Simulation summary

SrSnS₃ [#62] | r2SCAN | shear modulus G 29.7 GPa | Young's modulus 75.8 GPa | Poisson's ratio ν 0.28 | calculated density 4.37 g/cc | bulk modulus 55.3 GPa | universal anisotropy index A^U 0.78
Sc₃IrSi₃ [#62] | r2SCAN | nearest-neighbour bond length d(Ir–Si) 2.38 Å | minimum Si–Si interatomic distance 2.41 Å | nearest-neighbour bond length d(Sc–Si) 2.68 Å
C14H10CuN6O4 [Cc] | r2SCAN+rVV10 | magnetic moment 0.03 Bohr magnetons per atom
Fe5Co6Al [Immm] | r2SCAN | formation enthalpy -0.28 eV/atom
silver permanganate [#14], Mn vacancy defect (v_Mn) | r2SCAN with HSE06 band edges | number of unpaired spins in charge state 0 1
SrAl₄ [#139] | r2SCAN | average Bader volume per Sr atom 19.8 Å3 | average Bader volume per Al atom 22.9 Å3
ZrNi2ZnAl4 [I4/mmm] | r2SCAN | imaginary part of the dielectric constant due to interband transitions at 0.5 eV 44 | imaginary part of the dielectric constant due to interband transitions at 0.75 eV 40 | imaginary part of the dielectric constant due to interband transitions at 1 eV 24 | imaginary part of the dielectric constant due to interband transitions at 1.25 eV 20 | imaginary part of the dielectric constant due to interband transitions at 1.5 eV 16 | imaginary part of the dielectric constant due to interband transitions at 2 eV 15
Sr3AtO7 [Cm] | r2SCAN shifted to the HSE06 gap | n∞ 1.92 | optical dielectric constant 3.70 | real refractive index (589 nm) 2.02 | long-wavelength birefringence 0.068 | optical anisotropy Δn (589 nm) 0.110 | photon energy hν at the 1 per micron onset of direct absorption 2.68 eV
TiBr₂Cl [#38], biaxial ε∥ = -0.5%, (100) plane | r2SCAN+D3(BJ) | total energy per atom referenced to zero strain 0.310 meV per atom | average in-plane stress (tensile positive) -0.166 GPa
ScZr₅Ru₆ [#65] | r2SCAN | dip position in the reflection spectrum 480 nm | reflectivity at the dip 47 %
LaGaSe2 [Pmn21], neutral H interstitial, 32-atom cell, from the pure elements | r2SCAN | defect formation enthalpy ΔHf 0.99 eV
C₉H₁₄AgN₃O₅ [#2] | r2SCAN+rVV10 | ratio of bulk to shear moduli (K/G) 3.05 | longitudinal speed of sound 3.60 km/s | speed of sound (transverse waves) 1.72 km/s | Debye velocity 1.93 km/s | θD 277 K | κL,min 0.91 W m⁻¹ K⁻¹
Ac₂CoRhO₆ [#14] | HSE06 | calculated min. direct gap 1.25 eV
SrPdRuO₆ [#149] | r2SCAN | electric field gradient (EFG) Vzz at strontium nuclei -3.15 ×10²¹ V/m² | η of the EFG at Sr 0.38 | unsigned quadrupole coupling constant (QCC) of Sr 23.3 MHz | highest Sr NQR frequency 3.83 MHz | electric field gradient (EFG) Vzz at ruthenium nuclei 6.32 ×10²¹ V/m² | η of the EFG at Ru 0.75
BaSrMgAs₂ [#36] | r2SCAN+rVV10 | root-mean-square displacement of magnesium atoms along a at 298 K 0.098 Å | rms displacement of Mg along the b axis at 298 K 0.113 Å | rms thermal displacement of Mg atoms parallel to c at 298 K 0.115 Å | root-mean-square displacement of arsenic atoms along a at 298 K 0.092 Å | rms displacement of As along the b axis at 298 K 0.105 Å | rms thermal displacement of As atoms parallel to c at 298 K 0.101 Å
CuTi2O2(PO4)2 [P21/c], (100) surface, ending in half a plane of Cu over O, from the bulk band edges | r2SCAN | surface ionization energy 7.31 eV
Ge₄Se₃Te [#11], free-standing 2D crystal, 2 ML | r2SCAN+rVV10 | surface ionization energy 4.77 eV
N in place of Si at the interface of C49-TiSi2(010) on Si(001), 1.69×10¹⁴ per cm² | HSE06 (remark: another sort of site lies lower; an idealized interface; the same calculation in r2SCAN failed its lab check) | change in n-type Schottky barrier height (doped − undoped) 0.01 eV
iron mononitride [#216], calculated at 600 K | r2SCAN (remark: These force constants put the top of the spectrum at 581 cm⁻¹, where frozen waves give 616, so the fit is doubtful) | phonon frequency below which 50% of the heat is carried 86 cm-1 | phonon frequency below which 90% of the heat is carried 181 cm-1
NiAs-type nickel(II) sulfide | optB86b-vdW | C33 220 GPa | C44 9.3 GPa | C66 19.3 GPa
Ni₂Pt₃Ge [#65] | r2SCAN | electronic density of states N(EF) with SO coupling 0.74 per eV per atom
Zn₂Cd₂SeS₃ [#1] | r2SCAN | calculated direct band gap 1.623 eV
indium tin zinc silicon oxide glass (Sn/(In+Sn+Zn+Si) = 0.18, Zn/(In+Sn+Zn+Si) = 0.13, Si/(In+Sn+Zn+Si) = 0.05) | r2SCAN+rVV10 (remark: a learned potential made the glass) | site-averaged In Born charge 3.28 e | site-averaged O Born charge -2.10 e | site-averaged Si Born charge 3.31 e | site-averaged Sn Born charge 3.99 e | site-averaged Zn Born charge 2.16 e
Ag₃ClF₃ [#2] | r2SCAN | 4d-projected electron count per Ag site in the occupied bands 9.7 | Ag 4d-band center vs. VBM (occupied states) -1.99 eV | 3p-projected electron count per Cl site in the occupied bands 5.5 | Cl 3p-band center vs. VBM (occupied states) -3.39 eV | 2p-projected electron count per F site in the occupied bands 5.7 | F 2p-band center vs. VBM (occupied states) -3.81 eV